First-principles data

- CeLi6N6U2 (P-3): DFT-HSE06 calculated band gap 0.44 eV
- Ba2O6SrU (R-3), vacant Ba site: DFT-HSE06 (remark: The perfect crystal gains by a distortion that a defect or a carrier set off in another calculation, so it is probably unstable at 0 K, and these numbers are for the undistorted form) ε(0/2-) − E_v 0.91 eV, E_c − ε(0/2-) 3.31 eV
- γ-lithium metaborate, Zn-on-Li substitution: r2SCAN with HSE06 band edges (remark: further charges may be stable) PL FWHM (300 K, hole capture, initial charge -1) 0.88 eV
- GaNbV2 (P4/mmm): r2SCAN+SOC anisotropy constant K -0.23 MJ/m³, magnetic anisotropy energy (MAE) -0.044 meV per magnetic atom